DFT results

At the r2SCAN level, Mg6Rh2Pt (space group P-3m1) shows a unit cell volume (9 atoms) of 149.4 Å³.
At the HSE06 level, ZrOSe (space group P213) shows a unit cell volume of 197.2 Å³ and a number of atoms in the cell of 12.
At the HSE06 level, Y3Hf2ZrP6 (space group C2/m) shows a unit cell volume (24 atoms) of 479.7 Å³.
According to HSEsol, rock-salt VN (space group Fm-3m) has a unit cell volume (8 atoms) of 71.20 Å³ and a volume per atom of 8.900 Å³.
According to PET-MAD-S 1.6 (machine-learned potential), orthorhombic Li6SiTe (space group Pmmm) has a unit cell volume (Z = 1) of 200.5 Å³.
According to MACE-MPA-0 (machine-learned potential), tetragonal Sn2Ge2SSe3 (space group I4/mmm) has a unit cell volume of 393.7 Å³ and a number of atoms in the cell of 16.
According to PBEsol, Li3Ru2CuSi2 (space group P-4m2) has a unit cell volume of 97.60 Å³ and a number of atoms in the cell of 8.
According to r²SCAN+rVV10, triclinic CN5S5O3F (space group P-1) has a unit cell volume of 447.3 Å³, a number of atoms in the cell of 30 and a volume per atom of 14.91 Å³.
According to r²SCAN+rVV10, trigonal CsCuAu2S2 (space group P-31m) has a unit cell volume of 490.3 Å³ and a number of atoms in the cell of 18.
At the N12 level, InGa3As2Bi2 (space group Pmm2) shows a unit cell volume of 229.1 Å³ and a number of formula units Z of 1.
According to PBE, tetragonal MoAl2 (space group I4/mmm) has a unit cell volume (6 atoms) of 93.05 Å³.
According to LAK, hexagonal Pt2Si3 (space group P63/mmc) has a unit cell volume of 160.9 Å³ and a number of formula units Z of 2.
At the HSE06 level, NbPd (space group Pmma) shows a unit cell volume of 63.88 Å³, a number of atoms in the cell of 4 and a volume per atom of 15.97 Å³.
At the HSE06 level, rhombohedral Na2InBiI6 (space group R3) shows a unit cell volume (hexagonal axes) of 1282 Å³, a number of atoms in the cell of 30 and a volume per atom of 42.73 Å³.
At the r2SCAN level, cubic GdMn3V4O12 (space group Im-3) shows a unit cell volume (40 atoms) of 408.4 Å³.
According to r2SCAN, tetragonal FeAu2Sb (space group I4/mmm) (remark: not the ground state) has a unit cell volume of 145.9 Å³, a number of formula units Z of 2 and a volume per atom of 18.24 Å³.
According to PBEsol, monoclinic RuCo2Ni2 (space group C2/m) has a unit cell volume of 110.3 Å³ and a number of atoms in the cell of 10.
At the r²SCAN+rVV10 level, monoclinic ZnSnWSe5 (space group C2) shows a unit cell volume of 1510 Å³ and a number of atoms in the cell of 64.
According to PBE+D3, rhombohedral In5PSb4 (space group R3m) has a unit cell volume (hexagonal axes) of 1014 Å³, a number of formula units Z of 3 and a volume per atom of 33.81 Å³.
At the PBEsol level, monoclinic PdPt3O2Cl4 (space group C2/m) shows a unit cell volume (20 atoms) of 404.8 Å³ and a volume per atom of 20.24 Å³.
According to r²SCAN+rVV10, orthorhombic PdPt3Se4 (space group Cmmm) has a unit cell volume of 342.4 Å³ and a number of atoms in the cell of 16.
At the PET-OMAD-S (machine-learned potential) level, orthorhombic HfZr3Si4 (space group Pmm2) shows a unit cell volume (8 atoms) of 140.3 Å³ and a volume per atom of 17.54 Å³.
According to r2SCAN, hexagonal SmNiAs (space group P-6m2) has a unit cell volume of 57.09 Å³ and a number of formula units Z of 1.
At the PBE0 level, orthorhombic PbHfO3 (space group Pbam) shows a unit cell volume of 565.6 Å³, a number of atoms in the cell of 40 and a volume per atom of 14.14 Å³.
According to r²SCAN+rVV10, orthorhombic Na2SeO4 (space group Fddd) has a unit cell volume of 755.4 Å³ and a number of atoms in the cell of 56.
According to r2SCAN, triclinic Ga3Al2SiSb4 (space group P1) has a unit cell volume (10 atoms) of 275.6 Å³.
At the r2SCAN level, tetragonal CuAlCl4 (space group I-4) shows a unit cell volume (Z = 2) of 298.5 Å³.
According to LDA, orthorhombic In2GaAlSb4 (space group Amm2) has a unit cell volume (16 atoms) of 491.7 Å³ and a volume per atom of 30.73 Å³.
According to RPBE, NiTi2 (space group Fm-3m) has a unit cell volume (Z = 4) of 205.4 Å³.
According to SevenNet-0+D3(BJ) (machine-learned potential), monoclinic In4O4I3Br (space group Cm) has a unit cell volume of 554.9 Å³ and a number of formula units Z of 2.
According to r2SCAN, monoclinic Cs2Cd2SSe2 (space group C2/m) has a unit cell volume of 475.3 Å³ and a number of formula units Z of 2.
At the r²SCAN+rVV10 level, monoclinic CsLiBaBr4 (space group P21/m) shows a unit cell volume of 482.6 Å³, a number of formula units Z of 2 and a volume per atom of 34.47 Å³.